Calculated properties

- Ba2LaNbO6 [C2/m]: HSE06 cell volume V (20 atoms) 320.9 Å³
- NbSnC2 [R3m, #160]: PET-OMAD-S (machine-learned potential) cell volume V (hexagonal axes, Z = 3) 179.8 Å³
- KRbO [P4/nmm]: SevenNet-l3i5 (machine-learned potential) cell volume V 154.3 Å³, number of formula units Z 2, volume per atom 25.71 Å³
- HgUCl5 [Imma, #74]: r²SCAN+rVV10 cell volume V (28 atoms) 971.6 Å³, volume per atom 34.70 Å³
- MgZn5O6 [P3m1]: MACE-MPA-0 (machine-learned potential) cell volume V 148.5 Å³, number of formula units Z 1, volume per atom 12.37 Å³
- K2NiF4-type Ca2GeO4: r²SCAN cell volume V (14 atoms) 163.0 Å³
- Mg3Au [Pm-3n]: r²SCAN cell volume V 152.9 Å³, number of atoms in the cell 8, volume per atom 19.11 Å³
- MgIn2S4 [I-4, #82]: GGA-PBE cell volume V 368.8 Å³, number of formula units Z 2